Simulation summary

r2SCAN predicts that CrSi<sub>2</sub>Y [Cmcm] has a C<sub>44</sub> of 82.2 GPa, a C<sub>55</sub> of 58.6 GPa and a C<sub>66</sub> of 78.1 GPa.
r2SCAN predicts that MoSn<sub>2</sub> [I4/mcm] has a C<sub>11</sub> of 242 GPa, a C<sub>12</sub> of 57.4 GPa, a C<sub>13</sub> of 72.0 GPa, a C<sub>33</sub> of 259 GPa, a C<sub>44</sub> of 78.1 GPa and a C<sub>66</sub> of 83.9 GPa.
r2SCAN predicts that half-Heusler HfIrSb [F-43m] has a C<sub>11</sub> of 265 GPa, a C<sub>12</sub> of 121 GPa and a C<sub>44</sub> of 83.3 GPa.
r2SCAN predicts that InPd<sub>5</sub>Se [P4/mmm] has a C<sub>11</sub> of 181 GPa, a C<sub>12</sub> of 129 GPa, a C<sub>13</sub> of 125 GPa, a C<sub>33</sub> of 183 GPa, a C<sub>44</sub> of 53.3 GPa and a C<sub>66</sub> of 52.8 GPa.
r²SCAN+U predicts that SrCaCr(PO4)2 [P-1] has a C<sub>45</sub> of 9.1 GPa, a C<sub>46</sub> of -10.2 GPa and a C<sub>56</sub> of 10.8 GPa.
r2SCAN gives Cl<sub>9</sub>InLiNb<sub>3</sub> [P-1] a C<sub>24</sub> of -0.3 GPa, a C<sub>25</sub> of -1.1 GPa, a C<sub>26</sub> of -0.6 GPa, a C<sub>34</sub> of 2.8 GPa, a C<sub>35</sub> of 1.6 GPa and a C<sub>36</sub> of 2.1 GPa.
r2SCAN gives B<sub>2</sub>Na<sub>2</sub>Se<sub>7</sub> [C2/c] a C<sub>11</sub> of 47.8 GPa, a C<sub>12</sub> of 11.4 GPa, a C<sub>13</sub> of 19.4 GPa, a C<sub>22</sub> of 30.5 GPa, a C<sub>23</sub> of 11.2 GPa and a C<sub>33</sub> of 39.4 GPa.
r2SCAN gives InNY<sub>2</sub> [Cmcm] a C<sub>11</sub> of 180 GPa, a C<sub>12</sub> of 42.2 GPa, a C<sub>13</sub> of 50.5 GPa, a C<sub>22</sub> of 158 GPa, a C<sub>23</sub> of 49.8 GPa and a C<sub>33</sub> of 211 GPa.
r2SCAN gives AsCu<sub>4</sub>La<sub>2</sub>P<sub>3</sub> [P-4m2] a C<sub>11</sub> of 153 GPa, a C<sub>12</sub> of 82.8 GPa, a C<sub>13</sub> of 82.8 GPa, a C<sub>33</sub> of 168 GPa, a C<sub>44</sub> of 62.8 GPa and a C<sub>66</sub> of 29.7 GPa.
r2SCAN gives MoV<sub>3</sub>W [C2/m] a C<sub>11</sub> of 297 GPa, a C<sub>12</sub> of 197 GPa, a C<sub>13</sub> of 214 GPa, a C<sub>22</sub> of 293 GPa, a C<sub>23</sub> of 213 GPa and a C<sub>33</sub> of 253 GPa.
r²SCAN+U gives BNi<sub>3</sub>O<sub>5</sub> [P2/m] a C<sub>46</sub> of 0.5 GPa.
r2SCAN predicts that Ag5Au3S4 [P1] has a C<sub>44</sub> of 17.0 GPa, a C<sub>55</sub> of 13.9 GPa, a C<sub>66</sub> of 14.7 GPa, a C<sub>14</sub> of 6.1 GPa, a C<sub>15</sub> of -3.0 GPa and a C<sub>16</sub> of 0.2 GPa.
r2SCAN predicts that AsN<sub>2</sub>PTi<sub>4</sub> [P-6m2] has a C<sub>11</sub> of 329 GPa, a C<sub>12</sub> of 115 GPa, a C<sub>13</sub> of 134 GPa, a C<sub>33</sub> of 382 GPa and a C<sub>44</sub> of 171 GPa.
r2SCAN predicts that ordered Ga<sub>0.875</sub>Al<sub>0.125</sub> [Fm-3m] (remark: elastically unstable) has a C<sub>11</sub> of 57.2 GPa, a C<sub>12</sub> of 62.9 GPa and a C<sub>44</sub> of 3.3 GPa.
r2SCAN gives CuMnSnSe4 [Imma] a C<sub>44</sub> of 38.0 GPa, a C<sub>55</sub> of 36.1 GPa and a C<sub>66</sub> of 14.6 GPa.
r²SCAN+rVV10 gives TlBr2 [Pnna] a C<sub>11</sub> of 26.9 GPa, a C<sub>12</sub> of 12.0 GPa, a C<sub>13</sub> of 13.6 GPa, a C<sub>22</sub> of 20.7 GPa, a C<sub>23</sub> of 10.6 GPa and a C<sub>33</sub> of 26.4 GPa.